Simulation summary

Compound & Space group & Theory & Result & experimental value \\
\hline
Bi2TeS2 & R3m & r²SCAN+rVV10 & phonon cutoff frequency 250 1/cm; highest longitudinal-optic mode frequency at the Brillouin zone centre 245 1/cm; DOS-weighted average phonon frequency ω$_{av}$ 121 1/cm; Debye temperature Θ$_{D}$ based on the mean phonon frequency ⟨ω⟩ 232 K; maximum phonon gap width Δω$_{max}$ 0 1/cm; ZPE 22.5 meV/atom & - \\
zinc tin arsenide (ZnSnAs$_{2}$) & R3m & r²SCAN+rVV10 & ratio of bulk modulus to shear modulus 1.88; v$_{l}$ 4.36 km s⁻¹; shear sound velocity 2.44 km s⁻¹; Debye sound velocity v$_{D}$ 2.71 km s⁻¹; Debye temperature (Θ$_{D}$) 276 K; minimum phonon thermal conductivity 0.60 W m⁻¹ K⁻¹ & ZnSnAs2 (I-42d): transverse speed of sound 2.49 km/s, Debye temperature 271.1 K (extrapolated to 0 K) \\